{"compound": "Sc6Rh5Au", "space_group": "Cmmm", "method": "r²SCAN", "stiffness matrix element C44 [GPa]": 53.9, "stiffness matrix element C55 [GPa]": 53.3, "stiffness matrix element C66 [GPa]": 21.2}
{"compound": "YInTeSe", "space_group": "R3m", "method": "r2SCAN+rVV10 and r2SCAN", "stiffness matrix element C11 [GPa]": 59.6, "stiffness matrix element C12 [GPa]": 20.4, "stiffness matrix element C13 [GPa]": 20.1, "stiffness matrix element C33 [GPa]": 50.0, "stiffness matrix element C44 [GPa]": 14.6, "stiffness matrix element C14 [GPa]": -1.8}
{"compound": "monoclinic Sn₂OF₂", "space_group": "P2₁/m, monoclinic", "method": "r2SCAN+rVV10", "remark": "elastically unstable", "stiffness matrix element C46 [GPa]": 2.9}
{"compound": "orthorhombic YGeSi", "space_group": "Cmcm, orthorhombic", "method": "r²SCAN", "stiffness matrix element C11 [GPa]": 140, "stiffness matrix element C12 [GPa]": 63.8, "stiffness matrix element C13 [GPa]": 53.8, "stiffness matrix element C22 [GPa]": 105, "stiffness matrix element C23 [GPa]": 47.6, "stiffness matrix element C33 [GPa]": 184}